Simulation summary

DFT (r2SCAN) run on RbWSbO6 (Ima2) finished: distance to the next valence band = 0.03 eV
DFT (r2SCAN) run on SrLa14Y (P4/mmm) finished: elastic constant (C11) = 47.1 GPa, elastic constant (C12) = 1.1 GPa, elastic constant (C13) = 17.5 GPa, elastic constant (C33) = 36.5 GPa, elastic constant (C44) = 22.5 GPa, elastic constant (C66) = 7.4 GPa
DFT (r2SCAN) run on La4CuZnRh2O12 (P-1) finished: site moments (Cu) = 0.77 μB
r²SCAN + spin-orbit coupling run on Ca4Ni3C5 (C2/m), holes in the valence band (remark: The undoped crystal's own electrons and holes change the coefficient by 10 μV/K or more up to 10²¹ per cm³ at 300 K, up to 10²¹ at 600 K and up to 10²¹ at 900 K, and the second set's often at heavier doping and lower temperature too. Those values, of which some even have their sign reversed, hang on the overlap, and on giving electrons and holes the same relaxation time. r2SCAN can close a real gap. HSE06 gives these bands no gap) finished: Seebeck coefficient at 900 K (doping 1e+18 per cm³) = -22 μV/K, Seebeck coefficient at 900 K (doping 1e+19 per cm³) = -22 μV/K, Seebeck coefficient at 900 K (doping 1e+20 per cm³) = -22 μV/K, Seebeck coefficient at 900 K (doping 1e+21 per cm³) = -20 μV/K
DFT (r2SCAN) run on Y3AlO6 (Cmc21) finished: rms displacement along one axis at 0 K (Y) = 0.034 Å, rms displacement along one axis at 0 K (Al) = 0.043 Å, rms displacement along one axis at 0 K (O) = 0.054 Å
r²SCAN with HSE06 band edges run on Al4SiC4 (P6_3mc), silicon self-interstitial (Si(i)), growth conditions giving the lowest defect formation energy (remark: further charges may be stable) finished: formation energy with Fermi level at valence band top (charge +2) = 1.07 eV, formation energy with Fermi level at valence band top (charge +1) = 2.92 eV, formation energy with Fermi level at valence band top (charge 0) = 4.83 eV
DFT (r2SCAN) run on CsRe(H3PO4)(HPO4)2 (P-1) finished: gap slope with pressure = -3.5 meV/GPa, computed gap slope with log volume = 0.07 eV, computed least direct gap slope with log volume = 0.09 eV, log moment slope with log volume = 0.00, hydrostatic bulk modulus = 20.7 GPa
r²SCAN+rVV10 run on TeO3 (C2/m), at 600 K finished: lattice thermal conductivity (a) = 24 W/(m K), lattice thermal conductivity (b) = 24 W/(m K), lattice thermal conductivity (c) = 4.5 W/(m K)
rVV10 run on beta-vanadia, gadolinium-for-vanadium substitution (Gd(V)) (9-fold site), 1-in-8 replacement finished: lattice constant a = 6.395 Å, lattice constant b = 3.614 Å, lattice constant c = 7.117 Å, mean distance from the doped site to its nearest neighbour = 2.272 Å, change in volume per atom = 0.717 %
r²SCAN+rVV10 run on Ru (0001)–NaTaO3 (120) (orthorhombic perovskite type) interface (remark: this method failed a lab check: a work of adhesion's change between two substrates) finished: work of separation = 1.23 J/m², work of adhesion (at most twice the metal's surface energy) = 1.23 J/m², contact angle = 128 degrees
r²SCAN+U run on KZn2NpCl8 (R-3) finished: sizes of spin moments (with spin-orbit coupling, Np) = 3.59 μB, net spin moment (with spin-orbit coupling) = 3.88 μB per formula unit
hybrid DFT (HSE06) run on ZnBeGe2N4 (I-4), Be vacancy (remark: further charges may be stable) finished: transition level below conduction band (+2/0) = 3.18 eV, transition level above valence band (0/-1) = 0.91 eV, transition level below conduction band (0/-1) = 2.91 eV
HSE06 + spin-orbit coupling run on Sr2MgBiP (Cmc21), holes finished: highest power factor over relaxation time (with a coefficient of at least 100 microvolt per K, 300 K) = 2.2 ×10¹⁰ W/(m K² s), highest power factor over relaxation time (with a coefficient of at least 100 microvolt per K, 600 K) = 9.2 ×10¹⁰ W/(m K² s)
hybrid DFT (HSE06) run on SrAg2SeTe (P3m1) finished: computed smallest direct gap = 1.206 eV, hole mass (harmonic mean over directions) = 0.300 m_e
DFT (r2SCAN) run on Ge5Te6 (R-3m) finished: shear modulus = 8 GPa, Young's modulus = 22 GPa
the study of a defect (r²SCAN+rVV10, against HSE06's band edges) run on Ag2CdSnSe2S2 (C2), beryllium at an interstitial site (Be(i)) finished: defect's formation energy in mid-gap, under the growth that favours it = 1.98 eV, interstitial's formation energy in mid-gap, from its element = -0.18 eV